r2SCAN+U run on orthorhombic Rb2UCl5 [Pnma] finished: magnetic moment = 3.00 μB/formula unit
r2SCANh run on triclinic Zn16TiSi15N32 [P1] finished: magnetic moment = 0.00 μB/formula unit
r2SCAN run on tetragonal CeY2O4Cl2 [I4/mmm] finished: magnetic moment = 0.00 μB/formula unit
HSE06 run on triclinic Mn2CuAs2O8 [P-1] (remark: other calculations of this phase find no net moment) finished: magnetic moment = 11.00 μB/formula unit
r2SCAN run on tetragonal Be4BP [I4_1/amd] finished: magnetic moment = 0.00 μB/formula unit
r2SCAN+U run on monoclinic RbFe3(CO3)4 [C2] finished: magnetic moment = 0.00 μB/formula unit
rev-vdW-DF2 run on Sn2SeS [Pmc21] finished: magnetic moment = 0.00 μB/formula unit
HSE06 run on chalcopyrite CdSnAs2 [I-42d] finished: magnetic moment = 0.00 μB/formula unit
PBEsol run on orthorhombic RbLaNb2O7 [Ima2] finished: magnetic moment = 0.00 μB/formula unit
r2SCAN run on triclinic Li3CuHgZnSnSiS8 [P1] finished: magnetic moment = 0.00 μB/formula unit
LDA run on tetragonal La2FeAlO6 [P4/mmm] (remark: another spin order may be lower) finished: magnetic moment = 2.22 μB/formula unit
TM run on monoclinic VPtSe3Te [Pm] (remark: another spin order may be lower) finished: magnetic moment = 0.99 μB/formula unit
r2SCAN run on hexagonal BiMn3O6 [P6_3mc] (remark: another spin order may be lower) finished: magnetic moment = 12.0 μB/formula unit
PBEsol run on tetragonal HfVN2 [P4/mmm] (remark: another spin order may be lower) finished: magnetic moment = 0.84 μB/formula unit
PBEsol run on trigonal MnPtNi [P3m1] (remark: not the ground state) finished: magnetic moment = 4.33 μB/formula unit
r2SCAN0 run on normal spinel MgAl2O4 finished: magnetic moment = 0.00 μB/formula unit